Within GGA-PBEsol, Li3Sb (space group Fm-3m, no. 225) (uniaxial strain ∥ [110]: -1.6%) is found to have a polycrystalline longitudinal sound velocity of 4.564 km/s, an isotropic aggregate VS of 2.851 km/s and a θD from elastic constants of 364.2 K. L12 LuPt3 (space group Pm-3m, no. 221) was studied in PET-OMAD-S (machine-learned potential), where its polycrystalline longitudinal sound velocity equals 3.970 km/s, its isotropic aggregate VS equals 2.097 km/s and its θD from elastic constants equals 274.6 K. Within PET-OMAD-S (machine-learned potential), CsCl-type IrAl (P = 10 GPa) is found to have a polycrystalline longitudinal sound velocity of 5.660 km/s, an isotropic aggregate VS of 3.070 km/s and a θD from elastic constants of 435.6 K. Within MACE-MPA-0+D3(BJ) (machine-learned potential), rock-salt BaS (space group Fm-3m, no. 225) is found to have a polycrystalline longitudinal sound velocity of 4.347 km/s, an isotropic aggregate VS of 2.490 km/s and a θD from elastic constants of 257.4 K. Within GGA-PBEsol, Mg4Te3Se (space group Cm, no. 8) is found to have a polycrystalline longitudinal sound velocity of 3.833 km/s, an isotropic aggregate VS of 1.790 km/s and a θD from elastic constants of 190.1 K. Within PET-OMAD-S (machine-learned potential), Rb2NaInF6 (space group Fm-3m, no. 225) (in the Cs2NaInF6 lattice) is found to have a polycrystalline longitudinal sound velocity of 3.537 km/s, an isotropic aggregate VS of 2.076 km/s and a θD from elastic constants of 263.9 K. Sc6InSnC2 (space group Fm-3m, no. 225) was studied in vdW-DF2, where its polycrystalline longitudinal sound velocity equals 6.447 km/s, its isotropic aggregate VS equals 4.005 km/s and its θD from elastic constants equals 486.6 K. LiZnP (space group F-43m) was studied in GGA-PBEsol, where its polycrystalline longitudinal sound velocity equals 6.191 km/s, its isotropic aggregate VS equals 3.830 km/s and its θD from elastic constants equals 507.4 K.